formula, symmetry, theory, remark, result
LaNi4Cu, F-43m, DFT (LDA), -, conventional cell volume 318.3 Å³; number of atoms in the cell 24
PtNi3Pd2Si4, "Amm2, #38", DFT (r2SCAN), -, unit cell volume 251.3 Å³; number of atoms in the cell 20
Ru2FeSi, Fm-3m, DFT (LDA), -, unit cell volume (16 atoms) 193.9 Å³
Mg4GeSiO8, "P3m1, #156", DFT-PBE, -, volume of the conventional unit cell 154.9 Å³; number of formula units Z 1
NbRu5, P-62m, hybrid DFT (HSE06), -, unit cell volume (6 atoms) 83.54 Å³; volume per atom 13.92 Å³
PdPtW, "Imm2, #44", MACE-MPA-0 (machine-learned potential), -, unit cell volume 91.93 Å³; number of atoms in the cell 6
3C-SiC, F-43m, DFT (LDA), -, cell volume V 81.98 Å³; number of formula units Z 4
TlCa2IO6, "R3, #146", DFT-PBEsol, -, conventional cell volume (hexagonal axes) 460.0 Å³; number of formula units Z 3
Cu9Mg2Dy, "P63/mmc, #194", DFT (r2SCAN), -, unit-cell volume (24 atoms) 340.6 Å³
Lu2EuF8, "C2/m, #12", DFT (r2SCAN), -, cell volume V (Z = 2) 280.3 Å³
In5Mg3Ca2, "Ibam, #72", DFT (r2SCAN), -, cell volume 1063 Å³; number of atoms in the cell 40
InMg2N, "P63/mmc, #194", DFT (r2SCAN), -, unit cell volume (Z = 2) 136.0 Å³
scandium monogermanide, "Pnma, #62", DFT (r2SCAN), -, unit cell volume 152.3 Å³; number of atoms in the cell 8
CdMg2AsCl3, "P4/mmm, #123", DFT-PBE, -, volume of the unit cell 160.1 Å³; number of formula units Z 1
TiNbCAl, "R3m, #160", MS2, -, conventional cell volume (hexagonal axes) 170.5 Å³; number of atoms in the cell 12
NiFeRe, "P3m1, #156", WC, not the ground state, volume of the unit cell 36.76 Å³; number of formula units Z 1; volume per atom 12.25 Å³
Sn3AgCe5, "P63/mcm, #193", r2SCAN+rVV10, -, unit cell volume 523.3 Å³; number of atoms in the cell 18
Zn4CdTe5, "R3m, #160", bond-order (force field), -, volume of the conventional unit cell (hexagonal axes) 857.4 Å³; number of formula units Z 3; volume per atom 28.58 Å³
SnCu4Sc, "F-43m, #216", PET-OMat-S (machine-learned potential), -, volume of the conventional unit cell 359.0 Å³; number of formula units Z 4; volume per atom 14.96 Å³
Pt3Fe5, "Cmmm, #65", DFT (r2SCAN), -, unit-cell volume (16 atoms) 217.1 Å³
W3MoSe4Te4, Pm, rVV10, -, unit cell volume 301.0 Å³; number of formula units Z 1; volume per atom 25.08 Å³
LaBaTeS, "C2/m, #12", vdW-DF3-opt2, -, conventional cell volume (16 atoms) 518.0 Å³
Ga3Zr5Hf, "P63/mcm, #193", DFT (r2SCAN), -, cell volume 357.1 Å³; number of formula units Z 2
TiZr2O6, "P42/mnm, #136", DFT (r2SCAN), -, unit cell volume 216.2 Å³; number of atoms in the cell 18
CdInBiTe, R3m, DFT (r2SCAN), -, cell volume V (hexagonal axes) 443.9 Å³; number of atoms in the cell 12; volume per atom 37.00 Å³
Pd4Zr2HfAs4, "Pm, #6", DFT (r2SCAN), -, unit-cell volume 199.7 Å³; number of formula units Z 1
GaBi3O6, "R3, #146", DFT-PBE, -, "cell volume (hexagonal axes, 30 atoms) 456.6 Å³"
TaCr2, Fd-3m, DFT-PBE, -, unit cell volume 332.6 Å³; number of atoms in the cell 24
rubidium hexafluoroarsenate, "R-3, #148", DFT-PBEsol, -, unit cell volume (hexagonal axes) 371.2 Å³; number of atoms in the cell 24
Ga2AgCuBr8, "C2, #5", PBEsol+D3(BJ), -, unit cell volume 663.6 Å³; number of atoms in the cell 24
Ni4Cs5O9, "Immm, #71", DFT (r2SCAN), -, conventional cell volume 817.6 Å³; number of formula units Z 2; volume per atom 22.71 Å³
MnBa2O4, "I4/mmm, #139", DFT-PBEsol, -, cell volume (14 atoms) 198.0 Å³